{"compound": "As1 Ba1 Ni1", "space_group": "#198", "method": "DFT (r2SCAN)", "elastic stiffness C11 [GPa]": 93.9, "elastic stiffness C12 [GPa]": 53.9, "elastic stiffness C44 [GPa]": 35.1}
{"compound": "chalcopyrite copper indium telluride", "system": "In_Cu center, optimal growth conditions for forming the defect", "method": "r2SCAN+rVV10 with HSE06 band edges", "remark": "further charges may be stable", "formation energy ΔEf with the Fermi level at the center of the bandgap [eV]": 1.07}
{"compound": "Bi1 O2 S1 Y1", "space_group": "#156", "method": "DFT (r2SCAN)", "remark": "signs depend on the cell's orientation", "piezoelectric charge constant (d15) [pC/N]": -15.2, "piezoelectric charge constant (d22) [pC/N]": 3.4, "piezoelectric charge constant (d31) [pC/N]": -4.5, "piezoelectric charge constant (d33) [pC/N]": 3.7}
{"compound": "Ru3Ni gate electrode on a-SiO2", "method": "DFT (r2SCAN)", "remark": "a learned potential made the glass", "effective work function [eV]": 4.393, "vacuum work function of the separated metal slab [eV]": 4.644, "unrelaxed work of separation [J/m²]": 0.896}
{"compound": "cubic Laves phase HfMo2", "method": "DFT (r2SCAN)", "average Bader volume of Hf [Å^3]": 15.0, "average Bader volume of Mo [Å^3]": 19.4}
{"compound": "Au1 Bi5 Ca8", "space_group": "#82", "method": "r2SCAN shifted to the HSE06 gap with spin–orbit coupling", "calculated E_onset − Eg [eV]": 0.32, "photon energy hν at the 10 per micron onset of direct absorption [eV]": 1.05, "direct absorption coefficient at 589 nm [per μm]": 34, "ideal solar cell efficiency η (thickness L = 0.5 μm, direct absorption) [%]": 7.9}
{"compound": "Ag6InO8(NO3)", "space_group": "Fmm2", "method": "DFT (r2SCAN)", "mean net atomic charge of Ag from Bader analysis [e]": 1.07, "mean net atomic charge of In from Bader analysis [e]": 1.96, "mean net atomic charge of N from Bader analysis [e]": 0.87, "mean net atomic charge of O from Bader analysis [e]": -0.84}
{"compound": "Sn1 Sr2 Te3", "space_group": "#71", "method": "HSE06 with spin–orbit coupling", "S_undoped(900 K) [μV K⁻¹]": -391}